First-principles data

CaCuO₂ (space group Cmmm) was studied in r²SCAN+U, where its computed minimum direct energy gap equals 0.44 eV. Cu2CdGeSe4 (space group Pmn21) was studied in r²SCAN, where its computed minimum direct energy gap equals 0.21 eV. When it is measured, the band gap is 1.2 eV (orthorhombic). Within r²SCAN+rVV10, C5H8Cl3MnNO (space group P21/c) is found to have a computed minimum direct energy gap of 1.83 eV. Within HSE06+D3, AgCdGaTe₃ (space group Cm) is found to have a computed minimum direct energy gap of 0.84 eV, a bandgap calculated with spin–orbit coupling (SOC) of 0.69 eV, a volumetric mass density of 6.07 g/cc and an energy relative to the most stable decomposition products of 24 meV atom⁻¹. Within GW (G0W0@r²SCAN), Mg2SnSiAs4 (space group I-4) is found to have a computed minimum direct energy gap of 2.12 eV, a Z_VBM of 0.77, a CBM quasiparticle weight Z of 0.78, a bandgap calculated with spin–orbit coupling (SOC) of 2.05 eV and a computed lowest direct bandgap including spin-orbit interaction of 2.05 eV. sodium bifluoride (NaHF₂) (space group I4/mcm) was studied in HSE06, where its computed minimum direct energy gap equals 9.49 eV and its bandgap calculated with spin–orbit coupling (SOC) equals 9.45 eV. GdO₈PrV₂ (space group I-4m2) was studied in HSE06 (remark: 4f levels left out), where its computed minimum direct energy gap equals 4.49 eV. AgF₄In (space group C2/c) was studied in HSE06, where its computed minimum direct energy gap equals 3.03 eV and its bandgap calculated with spin–orbit coupling (SOC) equals 2.88 eV. Cl₉Cs₃P₂ (space group P-3m1) was studied in HSE06, where its computed minimum direct energy gap equals 2.80 eV and its bandgap calculated with spin–orbit coupling (SOC) equals 2.75 eV. LiO₈Ta₃ (space group C2/c) was studied in r²SCAN, where its computed minimum direct energy gap equals 4.02 eV and its bandgap calculated with spin–orbit coupling (SOC) equals 3.90 eV. Fe₂Ge₃O₈ (space group C2/m) was studied in r²SCAN+U, where its computed minimum direct energy gap equals 1.94 eV. Within HSE06, BiCl₆Li₂Tl (space group R-3) is found to have a computed minimum direct energy gap of 4.10 eV, a bandgap calculated with spin–orbit coupling (SOC) of 3.07 eV and a computed lowest direct bandgap including spin-orbit interaction of 3.07 eV. Within r²SCAN, Na3NiCr3S8 (space group R-3m) is found to have a computed minimum direct energy gap of 0.41 eV. Within HSE06, ordered Rb₀.₂K₀.₈Br (space group I4/mmm) is found to have a computed minimum direct energy gap of 5.63 eV, a bandgap calculated with spin–orbit coupling (SOC) of 5.46 eV and a computed lowest direct bandgap including spin-orbit interaction of 5.46 eV. Within HSE06, HgAlIO6 (space group P-31c) is found to have a computed minimum direct energy gap of 2.65 eV, a bandgap calculated with spin–orbit coupling (SOC) of 2.52 eV and a computed lowest direct bandgap including spin-orbit interaction of 2.59 eV. GeMnO₆Sn (space group P4₂nm) was studied in HSE06, where its computed minimum direct energy gap equals 2.75 eV and its bandgap calculated with spin–orbit coupling (SOC) equals 2.35 eV.